Calculated properties

Within r²SCAN+rVV10, C11H11NO4 (P21) is found to have a shortest H–N distance of 1.02 Å, a shortest H–O distance of 1.02 Å, a shortest C–H distance of 1.08 Å, a shortest C–O distance of 1.22 Å and a distance between nearest carbon atoms of 1.39 Å.
N-type carriers in orthorhombic O12Sc2W3 was studied in HSE06, where its 900 K Seebeck coefficient when doped to 1e+18 carriers per cubic centimeter equals -734 uV/K, its 900 K Seebeck coefficient when doped to 1e+19 carriers per cubic centimeter equals -535 uV/K, its 900 K Seebeck coefficient when doped to 1e+20 carriers per cubic centimeter equals -338 uV/K and its 900 K Seebeck coefficient when doped to 1e+21 carriers per cubic centimeter equals -147 uV/K.
Within r2SCAN, AuBiCs2 (Cmcm) is found to have a formation energy from the elements of -0.55 eV per atom.
Cu3AsS4 (P-43m) was studied in r2SCAN, where its bulk modulus equals 23 GPa.